| Crystal | Space group | System | Theory | Result |
|---|---|---|---|---|
| Y5AuIn4 | P4/mmm | - | DFT-r2SCAN | total spin magnetic moment with spin-orbit coupling 0.06 μB per formula unit |
| Cu1 Ir1 S4 Sn1 | No. 74 | - | DFT-r2SCAN | band-gap shift per unit pressure 12.9 meV/GPa; theoretical dE_g/d ln V -1.23 eV; theoretical derivative of the smallest direct gap with respect to ln V -1.53 eV; bulk modulus −V(∂P/∂V) 95.5 GPa |
| Ge4 N1 P15 Si4 Zn8 | No. 1 | (111) surface plane | DFT-r2SCAN | surface energy σ 0.94 J/m2 |
| As2 Pb1 Sn1 | No. 160 | at the lattice parameters of SnSbAs₂ | rVV10 | avg. NN distance rNN 2.907 Å; mean Pb-site bond distance (CN = 3) 2.983 Å |